DFT results

crystal; theory; remark; refractive index at a wavelength of 633 nm
SnO₂–ZnO–In₂O₃ glass (52.7 mol% SnO₂, 37.4 mol% ZnO, 9.9 mol% In₂O₃); r2SCAN with HSE06's shift; a learned potential made the glass; 2.078
In₂O₃–Ga₂O₃ glass (73 mol% In₂O₃, 27 mol% Ga₂O₃); r2SCAN with HSE06's shift; a learned potential made the glass; 2.080
(SnO₂)₀.₆₅₆(GeO₂)₀.₁₆₉(In₂O₃)₀.₀₅₈(ZnO)₀.₁₁₆ glass; r2SCAN with HSE06's shift; a learned potential made the glass; 2.035
Si₆₇N₂₃H₁₀ glass (2.348 g/cm3); r2SCAN with HSE06's shift; "a learned potential made the glass; this method failed a lab check: refractive index"; 3.421
amorphous C50Si50 at 2.513 g/cm³; r2SCAN with HSE06's shift; "a learned potential made the glass; this method failed a lab check: refractive index"; 2.926
amorphous In64Sn36 oxide; r2SCAN with HSE06's shift; a learned potential made the glass; 2.121
In₂O₃–SnO₂ glass (46 mol% In₂O₃, 54 mol% SnO₂); r2SCAN with HSE06's shift; a learned potential made the glass; 2.124
(SnO₂)₀.₇₁₈(Ga₂O₃)₀.₁₀₆(In₂O₃)₀.₀₇₁(ZnO)₀.₁₀₆ glass; r2SCAN with HSE06's shift; a learned potential made the glass; 2.061
(SnO₂)₀.₄₇₂(Ga₂O₃)₀.₁₉₃(ZnO)₀.₂₈₆(In₂O₃)₀.₀₅ glass; r2SCAN with HSE06's shift; a learned potential made the glass; 2.024
(In₂O₃)₀.₅₆₂(MgO)₀.₄₃₈ glass; r2SCAN with HSE06's shift; a learned potential made the glass; 2.050
(Ga₂O₃)₀.₄₉₂(In₂O₃)₀.₁₂₁(ZnO)₀.₂₁(SiO₂)₀.₁₇₇ glass; r2SCAN with HSE06's shift; a learned potential made the glass; 1.874
(ZnO)₀.₄₅₅(SiO₂)₀.₄₀₉(B₂O₃)₀.₁₃₆ glass; r2SCAN with HSE06's shift; a learned potential made the glass; 1.609